DFT results

HSE06 gives a P-for-La substitution (P_{La}) in glassy La18.18O63.64Si18.18 (⟨…⟩ over sites) (remark: this method failed its lab check; a learned potential made the glass) a U_eff (q = +1) of -2.35 eV and a U_eff (q = 0) of 2.72 eV.
HSE06 predicts that Ni on Al's site in amorphous Al3O3N (mean over sites) (remark: this method failed its lab check in oxides; a learned potential made the glass) has a U_eff (q = -1) of 2.80 eV.
HSE06 predicts that O vacancy in amorphous Zr2Al2O7 (mean over sites) (remark: this method failed its lab check; a learned potential made the glass) has a U_eff (q = +1) of 0.01 eV, a U_eff (q = 0) of 0.74 eV and a U_eff (q = -1) of 0.07 eV.
HSE06 predicts that an O vacancy defect (Vac_{O}) in glassy Nb28.57O71.43 (⟨…⟩ over sites) (remark: this method failed its lab check; a learned potential made the glass; only 1 of 6 sites gave a value) has a U_eff (q = -1) of -0.07 eV.
HSE06 gives Re on Hf's site in amorphous HfO2 (mean over sites) (remark: this method failed its lab check; a learned potential made the glass) a U_eff (q = +2) of 0.55 eV, a U_eff (q = +1) of 0.96 eV and a U_eff (q = 0) of 0.94 eV.